| formula | symmetry | case | functional | change in net magnetic moment per vacancy [μ_B] |
|---|---|---|---|---|
| Ca4Sn4O11 | P1 | neutral vacant O site | r²SCAN | 0.00 |